DFT results

FeSi (iron monosilicide) (space group No. 14), -0.8% [100] uniaxial strain by PBEsol+DMFT → electronic specific heat coefficient C<sub>el</sub>/T 9.876 mJ/(mol K²) [expt.: FeSi (cubic, P213): Sommerfeld coefficient 5.1 mJ/(mol K²) (linear term below 0.1 K, from defect-induced carriers)]
AlMo<sub>3</sub> (space group No. 225) by PBEsol+DMFT → electronic specific heat coefficient C<sub>el</sub>/T 9.048 mJ/(mol K²)
CsVS2 (space group C2/c), -1% uniaxial strain along [010] by PBEsol+DMFT → electronic specific heat coefficient C<sub>el</sub>/T 30.056 mJ/(mol K²)
LiNaNb<sub>2</sub>Se<sub>6</sub> (space group No. 25) by PBEsol+DMFT → electronic specific heat coefficient C<sub>el</sub>/T 3.45 mJ/(mol K²)
CHf₄MoN₄ (space group I4mm) by PBEsol+DMFT → electronic specific heat coefficient C<sub>el</sub>/T 11.55 mJ/(mol K²)
ZrNiAs (space group Cmcm), -1.6% biaxial strain in the (001) plane by PBEsol+DMFT → electronic specific heat coefficient C<sub>el</sub>/T 5.316 mJ/(mol K²)
TiPtSe<sub>4</sub> (space group No. 10), lattice parameters set to TiPtS<sub>4</sub> values by PBEsol+DMFT → electronic specific heat coefficient C<sub>el</sub>/T 2.028 mJ/(mol K²)
VTe<sub>2</sub> (vanadium(IV) telluride) (space group No. 186), +2.25% biaxial strain parallel to (0001) by PBEsol+DMFT → electronic specific heat coefficient C<sub>el</sub>/T 16.779 mJ/(mol K²)
W2MoSiC4 (space group P3m1), P3m1 order with 10% unlike pairs by PBEsol+DMFT → electronic specific heat coefficient C<sub>el</sub>/T 10.936 mJ/(mol K²)
Mn<sub>2</sub>S<sub>3</sub> (dimanganese trisulfide) (space group No. 167), at 4.5 GPa by PBEsol+DMFT → electronic specific heat coefficient C<sub>el</sub>/T 57.25 mJ/(mol K²)
Mn<sub>2</sub>Ir (space group No. 227) by PBEsol+DMFT → electronic specific heat coefficient C<sub>el</sub>/T 38.85 mJ/(mol K²)
Pd2AuCu2 (space group C2/m) by PBEsol+DMFT → electronic specific heat coefficient C<sub>el</sub>/T 3.195 mJ/(mol K²)
Ti<sub>4</sub>AgZn (space group No. 123) by PBEsol+DMFT → electronic specific heat coefficient C<sub>el</sub>/T 11.808 mJ/(mol K²)
ScPtNiZn (space group F222) by PBEsol+DMFT → electronic specific heat coefficient C<sub>el</sub>/T 3.852 mJ/(mol K²)
La<sub>2</sub>Ru<sub>2</sub>Zn (space group No. 71) by PBEsol+DMFT → electronic specific heat coefficient C<sub>el</sub>/T 11.565 mJ/(mol K²)
VRh (space group No. 221) by PBEsol+DMFT → electronic specific heat coefficient C<sub>el</sub>/T 27.96 mJ/(mol K²)